First-principles data

1. SrPt in P63/mmc: r²SCAN cell volume V (Z = 2) 110.1 Å³
2. BeBrCl in C2/m, #12: PBE+D3 cell volume V (12 atoms) 294.1 Å³, volume per atom 24.51 Å³
3. Au4HfSc in P4/mmm, #123: r²SCAN cell volume V (6 atoms) 109.9 Å³, volume per atom 18.31 Å³
4. GeSb2Se4 in I-4m2: rev-vdW-DF2 cell volume V (Z = 2) 367.7 Å³, volume per atom 26.26 Å³
5. BeMnSSe in Pmm2, #25: LDA (remark: not the ground state) cell volume V 72.32 Å³, number of formula units Z 1, volume per atom 18.08 Å³
6. Ca2Ta2O7 in Fd-3m: r²SCAN cell volume V (Z = 8) 1135 Å³
7. Br6CaNi in R-3, #148: r²SCAN cell volume V (hexagonal axes) 663.9 Å³, number of formula units Z 3
8. AlGeLaO6Sr in F-43m, #216: r²SCAN cell volume V 438.0 Å³, number of atoms in the cell 40
9. GaNaSe2 in I-42d, #122: r²SCAN cell volume V 422.6 Å³, number of formula units Z 4, volume per atom 26.41 Å³
10. delta′-NTi2 in I4_1/amd, #141: PET-OMAD-S (machine-learned potential) cell volume V (12 atoms) 147.9 Å³
11. Mo6P4Zr in P-6m2, #187: SevenNet-l3i5 (machine-learned potential) cell volume V (Z = 1) 166.4 Å³, volume per atom 15.13 Å³
12. GaInN2Zr4 in P-6m2, #187: r²SCAN cell volume V 134.2 Å³, number of formula units Z 1